Tl2Bi2SnO6 (#147) by r²SCAN+rVV10 => E_above_hull 73 meV per atom, E_coh per atom 4.04 eV/atom, density ρ 8.29 g/cm3, formation energy with SOC -1.173 eV/atom
NaCaLaH6 (#143) by DFT-r2SCAN => E_above_hull 14 meV per atom, E_coh per atom 2.93 eV/atom, density ρ 3.03 g/cm3
rubidium polyphosphate (#63) by DFT-r2SCAN => E_above_hull 67 meV per atom, E_coh per atom 4.91 eV/atom, density ρ 2.91 g/cm3
BaSnP2 (I-42d) by r²SCAN+rVV10 => E_above_hull 66 meV per atom, E_coh per atom 3.90 eV/atom, density ρ 4.59 g/cm3, formation energy with SOC -0.706 eV/atom
AgFeMo2O8 (#15) by r²SCAN+U => E_above_hull 8 meV per atom, density ρ 4.51 g/cm3
(NH4)2NaFeF6 (#225) by r²SCAN+U => E_above_hull 5 meV per atom, density ρ 2.45 g/cm3
Na2MnF4 (#55) by r²SCAN+U => E_above_hull 0.0 meV per atom, density ρ 3.33 g/cm3
Li2In2TeSe3 (#5) by r²SCAN+rVV10 => E_above_hull 6 meV per atom, E_coh per atom 3.34 eV/atom, density ρ 4.60 g/cm3, formation energy with SOC -0.949 eV/atom